Calculations on orthorhombic BC<sub>2</sub>P [Pmm2] with revPBE yield a volume of the unit cell of 34.26 Å³, a number of atoms in the cell of 4 and a volume per atom of 8.566 Å³. With r²SCAN50, we obtain for tetragonal CdGa<sub>2</sub>Se<sub>4</sub> (cadmium gallium selenide) [P-42m] a volume of the unit cell of 177.9 Å³, a number of atoms in the cell of 7 and a volume per atom of 25.42 Å³. With PET-OMat-S (machine-learned potential), we obtain for hexagonal ZrSiC<sub>2</sub> [P6<sub>3</sub>mc] a volume of the unit cell (8 atoms) of 108.5 Å³. Calculations on monoclinic RbB<sub>3</sub>O<sub>5</sub> [C2] with r²SCAN yield a volume of the unit cell (18 atoms) of 212.9 Å³. Calculations on tetragonal ThOTe [P4/nmm] with r²SCANh (remark: it relaxed far from the starting structure) yield a volume of the unit cell (6 atoms) of 146.1 Å³ and a volume per atom of 24.35 Å³. With PBEsol, we obtain for CaNbGe [I4/mmm] a volume of the unit cell (Z = 4) of 255.1 Å³. Calculations on hexagonal WHf<sub>3</sub>S<sub>8</sub> (tungsten hafnium sulfide) [P-6m2] with rVV10 yield a volume of the unit cell (Z = 1) of 258.3 Å³. With PBEsol, we obtain for tetragonal Be<sub>2</sub>BPN<sub>4</sub> [I-4] a volume of the unit cell of 115.4 Å³ and a number of formula units Z of 2. Calculations on orthorhombic In<sub>3</sub>VO<sub>7</sub> (indium vanadium oxide) [Cmcm] with r²SCAN yield a volume of the unit cell (44 atoms) of 526.7 Å³. Calculations on tetragonal intermetallic BaAl<sub>4</sub> [I4/mmm] with MACE-MPA-0 (machine-learned potential) yield a volume of the unit cell (10 atoms) of 237.1 Å³. With PBEsol, we obtain for tetragonal Ca<sub>2</sub>CuNiO<sub>6</sub> (calcium copper nickel oxide) [P4/mmm] a volume of the unit cell (10 atoms) of 104.1 Å³ and a volume per atom of 10.41 Å³. With MS0, we obtain for trigonal RbScGeBr<sub>6</sub> [P312] a volume of the unit cell of 330.6 Å³ and a number of formula units Z of 1. With PBEsol, we obtain for trigonal AuYO<sub>2</sub> (gold yttrium oxide) [P3m1] a volume of the unit cell (4 atoms) of 63.80 Å³. With MS-PBEl, we obtain for HfCuNiAl [F-43m] a volume of the unit cell of 226.3 Å³ and a number of atoms in the cell of 16. Calculations on MoAu7 [Im-3m] with revPBE yield a volume of the unit cell (16 atoms) of 296.0 Å³. With PBEsol, we obtain for CsCl-type MgPd [Pm-3m] a volume of the unit cell of 31.02 Å³ and a number of formula units Z of 1. Calculations on monoclinic Sn<sub>2</sub>SiGeO<sub>8</sub> [Pm] with PBE yield a volume of the unit cell of 131.6 Å³, a number of atoms in the cell of 12 and a volume per atom of 10.96 Å³. Calculations on orthorhombic InGaAsSb [Pmm2] with PET-MAD-S 1.6+D3(BJ) (machine-learned potential) yield a volume of the unit cell of 224.9 Å³ and a number of formula units Z of 2. Calculations on rhombohedral In<sub>4</sub>GaP<sub>3</sub>Sb<sub>2</sub> [R3m] with PBEsol yield a volume of the unit cell (hexagonal axes) of 834.7 Å³ and a number of formula units Z of 3. With r²SCAN, we obtain for hexagonal intermetallic ScAl<sub>2</sub> [P6/mmm] a volume of the unit cell of 54.60 Å³, a number of atoms in the cell of 3 and a volume per atom of 18.20 Å³. Calculations on monoclinic Ga<sub>3</sub>AlP<sub>2</sub>As<sub>2</sub> [Pm] with PBEsol yield a volume of the unit cell of 171.3 Å³ and a number of atoms in the cell of 8. With r²SCAN+rVV10, we obtain for rhombohedral Ge<sub>3</sub>Sc<sub>2</sub>Se<sub>2</sub>Te<sub>4</sub> [R3m] a volume of the unit cell (hexagonal axes, Z = 3) of 886.3 Å³. Calculations on rhombohedral Ga [R-3m] with r²SCAN yield a volume of the unit cell (hexagonal axes) of 780.2 Å³, a number of atoms in the cell of 36 and a volume per atom of 21.67 Å³. Calculations on rhombohedral CsGeCl<sub>3</sub> with revPBE (remark: it relaxed far from the starting structure) yield a volume of the unit cell (hexagonal axes) of 646.4 Å³, a number of atoms in the cell of 15 and a volume per atom of 43.09 Å³.